DFT (r2SCAN) run on In2Si1.3Ge0.7O7 in C2/m, random solid solution finished: ΔH_mix = 3.9 meV/atom, alloy interaction parameter = 0.094 eV per shared site, crystal density = 5.26 g/cm^3, deviation from Vegard's law, (V − V_Vegard)/V_Vegard = -0.1 %
PET-MAD-S 1.6 (machine-learned potential) run on Ca2MgBeSb2H2 in P3m1, superlattice period 1 + 1 finished: second-order elastic constant C44 = 30.00 GPa, isotropic Poisson ratio (VRH) = 0.252, longitudinal sound velocity v_l (polycrystalline) = 4.591 km/s, polycrystalline shear wave velocity = 2.644 km/s, elastic-constant Debye temperature T_D = 323.2 K